trigonal SrGaAl2As (P3m1, No. 156) / DFT (PBEsol) / cell volume (5 atoms) 116.0 Å³
tetragonal Hf3Nb5Ru4 (I4/mmm, No. 139) / hybrid DFT (HSE06) / cell volume 413.3 Å³ / number of atoms in the cell 24
Cu2MnBr6 (C2/c) / r2SCAN+U+rVV10 / cell volume (36 atoms) 906.5 Å³ / volume per atom 25.18 Å³
tetragonal Ca2Rh4PtSb3 (P-4m2, No. 115) / DFT (r2SCAN) / cell volume (Z = 1) 203.5 Å³
tetragonal Al2AsP (P-4m2, No. 115) / DFT (PBEsol) / cell volume (4 atoms) 86.60 Å³
orthorhombic TaNbPt4Al10 (Cmmm, No. 65) / hybrid DFT (HSE06) / cell volume 487.8 Å³ / number of atoms in the cell 32
monoclinic TlSeS (P21/c, No. 14) / MACE-MPA-0+D3(BJ) (machine-learned potential) / cell volume (Z = 4) 339.6 Å³
sapphire (alumina) / DFT (PBE) / cell volume (hexagonal axes) 263.8 Å³ / number of formula units Z 6
orthorhombic VMnRhIr (Pmmm, No. 47) / DFT (r2SCAN) / cell volume 54.28 Å³ / number of atoms in the cell 4
monoclinic Mg2AsP3 (C2, No. 5) / SCAN+rVV10 / cell volume 261.5 Å³ / number of formula units Z 2 / volume per atom 21.79 Å³
orthorhombic PZT 50/50 (Pmm2, No. 25) / DFT (r2SCAN) / cell volume 138.4 Å³ / number of atoms in the cell 10
monoclinic Li2PaCoH8 (P2/m, No. 10) / DFT (r2SCAN) / cell volume (Z = 1) 95.76 Å³ / volume per atom 7.980 Å³
Sc6Si2GeBr6 (C2/m) / r2SCAN+D3(BJ) / cell volume (Z = 2) 730.8 Å³ / volume per atom 24.36 Å³
monoclinic Ru2CoPtSi8 (P2/m, No. 10) / DFT (PBE) / cell volume (12 atoms) 180.3 Å³ / volume per atom 15.03 Å³
cubic CsKB6H6 (F-43m, No. 216) / SCAN / cell volume 787.6 Å³ / number of formula units Z 4 / volume per atom 14.06 Å³
trigonal SnSi2Ge3 (P3m1, No. 156) / DFT (PBEsol) / cell volume 141.3 Å³ / number of atoms in the cell 6 / volume per atom 23.56 Å³
orthorhombic Pb2HfTiO6 (Pmm2, No. 25) / DFT (PBEsol) / cell volume 134.1 Å³ / number of atoms in the cell 10 / volume per atom 13.41 Å³
monoclinic InGaS3 (Cm, No. 8) / DFT-LDA / cell volume 407.9 Å³ / number of atoms in the cell 20
cubic krypton (Im-3m, No. 229) / rVV10 / cell volume 86.61 Å³ / number of atoms in the cell 2
orthorhombic Ni3NbO6 (Pna21, No. 33) / r2SCAN+U / cell volume 422.8 Å³ / number of formula units Z 4
AsSe2 (C2/m) / r2SCAN+rVV10 / cell volume 596.4 Å³ / number of atoms in the cell 24
monoclinic NaLi2Rh3O6 (C2/m, No. 12) / DFT (PBE) / cell volume 245.8 Å³ / number of atoms in the cell 24 / volume per atom 10.24 Å³
monoclinic BeZnCd4Se6 (Cm, No. 8) / DFT (r2SCAN) / cell volume 609.9 Å³ / number of atoms in the cell 24
β-yttrium disilicate (C2/m, No. 12) / DFT (PBE) / cell volume 293.6 Å³ / number of formula units Z 2